1. Zn3CdSe2Te2 [Pm], -1.2% (010) biaxial strain: Stillinger-Weber (force field) min. optical phonon freq. at Γ (imag. as negative) 70.30 cm^-1
2. Ag2TeI4 [I4/m], +1.6% (100) biaxial strain: HSE min. optical phonon freq. at Γ (imag. as negative) 29.85 cm^-1
3. V3NiN [Pm-3m]: MACE-MPA-0 (machine-learned potential) min. optical phonon freq. at Γ (imag. as negative) 121.4 cm^-1
4. Au3La3SbAs2H3 [R3]: r²SCAN min. optical phonon freq. at Γ (imag. as negative) 48.64 cm^-1
5. LuSi2NbO8 [I-4]: r²SCAN min. optical phonon freq. at Γ (imag. as negative) 157.9 cm^-1, lattice thermal conductivity (κxx + κyy + κzz)/3 at 300 K 10.77 W m⁻¹ K⁻¹, κ_lat ⊥ c at 300 K 12.62 W m⁻¹ K⁻¹, lattice thermal conductivity parallel to c (300 K) 7.076 W m⁻¹ K⁻¹, isotropic average of the lattice thermal conductivity tensor at 300 K in the absence of isotopic disorder 10.79 W m⁻¹ K⁻¹
6. HgCdSe2 [P4/mmm]: PBEsol+D3(BJ) min. optical phonon freq. at Γ (imag. as negative) 38.53 cm^-1
7. HfIn2MgO6 [R3], under uniaxial strain of -4.5% in the [11-20] direction: r²SCAN min. optical phonon freq. at Γ (imag. as negative) 121.9 cm^-1
8. LaScTa2O8 [C2], -2% biaxial strain in the (100) plane: GGA-PBEsol min. optical phonon freq. at Γ (imag. as negative) 84.58 cm^-1, one-third of the trace of the high-frequency dielectric tensor 5.157, static refractive index n(0) averaged over directions 2.271
9. MoPbF6 [R-3m], at the lattice parameters of BaMoF6: PET-OMat-S (machine-learned potential) min. optical phonon freq. at Γ (imag. as negative) 61.47 cm^-1
10. In2Fe2LaB [P4/mmm]: r²SCAN min. optical phonon freq. at Γ (imag. as negative) 81.35 cm^-1
11. hcp aluminum [P63/mmc]: DFT-LDA min. optical phonon freq. at Γ (imag. as negative) 144.3 cm^-1
12. Al4Ir6VTa [I4/mmm], +2.4% axial strain along [001] at fixed cross-section: SevenNet-0 (machine-learned potential) min. optical phonon freq. at Γ (imag. as negative) 18.95 cm^-1